Computed values

Crystal, Space group, Theory, Result
Mg4CdZnO6, P2/m, SevenNet-0+D3(BJ) (machine-learned potential), unit cell volume (Z = 1) 121.7 Å³
monoclinic tetraphosphorus pentasulfide (P4S5), P2_1, r2SCAN+rVV10, unit cell volume (18 atoms) 428.4 Å³; volume per atom 23.80 Å³
trigonal MgCdTe2, P3m1, MACE-MPA-0+D3(BJ) (machine-learned potential), unit cell volume 136.9 Å³; number of formula units Z 1; volume per atom 34.22 Å³
orthorhombic Ge7SnSi2, Imm2, PBEsol, unit cell volume 467.4 Å³; number of atoms in the cell 20